First-principles data

Crystal, Symmetry, System, Method, Remark, Result
BeZnSn2As4, I-42m, -, r2SCAN shifted to the HSE06 gap, -, index of refraction at 589 nm for light polarized perpendicular to the c-axis 3.96; refractive index n_c at 589 nm 4.22
Y2Zn3Sn, Pmm2, -, DFT (r2SCAN), -, optical absorption per unit volume of a small spherical particle in water between 400 and 700 nm 18 μm²/μm³; optical absorption per unit volume of a small spherical particle in water between 700 and 1350 nm 6.5 μm²/μm³
nickel hexacyanoplatinate (NiPt(CN)6), Fm-3m, -, DFT (r2SCAN), -, Pugh's ratio B/G 3.41; longitudinal sound velocity 6.00 km/s; transverse elastic wave velocity v_t 2.76 km/s; Debye-averaged speed of sound 3.11 km/s; Debye temperature θ_D 340 K; κ_min 0.87 W/(m·K)
Ca2CdAsP, Cmc21, -, r2SCAN+rVV10 shifted to the HSE06 gap, -, theoretical optical absorption onset relative to E_g 0.19 eV; direct absorption onset at α = 10 μm⁻¹ 2.43 eV; direct contribution to the absorption coefficient at 589 nm 1.6 per μm; ideal solar cell efficiency for a 0.5 μm thick absorber with direct absorption only 20.1 %
Ti3Sb2, Pnma, -, DFT (r2SCAN), -, titanium 3d density of states at the Fermi energy per eV per titanium atom 0.77; antimony 5s density of states at the Fermi energy per eV per antimony atom 0.006; antimony 5p density of states at the Fermi energy per eV per antimony atom 0.075
Zr3O3N2, Cmcm, "Ni dopant on a Zr site (NiZr), direct coordinates 0 0.19 0.25, Wyckoff symbol 4c", r2SCAN with HSE06 band edges, -, emission FWHM at 300 K for electron capture in charge state -1 0.62 eV
Ag3SiSe4, Pmn21, -, r2SCAN+rVV10, -, (ρλ)_max (worst transport axis) 109 ×10⁻¹⁶ Ω m²
Sr4As2O, I4/mmm, "vacant As site (VAs), growth conditions most conducive to defect formation", r2SCAN+rVV10 with HSE06 band edges, further charges may be stable, formation energy (E_F = E_g/2) 0.05 eV
Li4GdOsO6, C2, -, DFT (r2SCAN), -, CBM effective mass 4.50 m₀
HBO, Pmmn, -, HSE06+D3, -, net spin moment 0.00 Bohr magnetons per atom
amorphous Zn46Si30Ga24 oxide, -, -, r2SCAN+rVV10, a learned potential made the glass, optical relative permittivity ε_opt 3.09; static dielectric constant 8.66
ScB4, P4/mbm, -, DFT (r2SCAN), -, vibrational contribution to the free energy at 50 K 108 meV per atom; vibrational contribution to the free energy at 100 K 107 meV per atom; vibrational contribution to the free energy at 200 K 102 meV per atom; vibrational contribution to the free energy at 298 K 93 meV per atom; vibrational contribution to the free energy at 600 K 35 meV per atom; vibrational contribution to the free energy at 1000 K -92 meV per atom
Ta2Ag, P4/nmm, -, hybrid DFT (HSE06), -, average volume per atom 17.7 A^3/atom
Ag3TaTe4, P-43m, -, DFT (r2SCAN), -, average volume per atom 33.5 A^3/atom
Ca6TeSe5, C2/m, at T = 600 K, r2SCAN+rVV10, -, phonon frequency below which 50% of the heat is carried for a grain size of 100 nm 72 cm^-1; phonon frequency below which 90% of the heat is carried for a grain size of 100 nm 129 cm^-1
CaNiIn2 (010) surface, Cmcm, terminated by Ca over 2 In, DFT (r2SCAN), -, vacuum work function 2.76 eV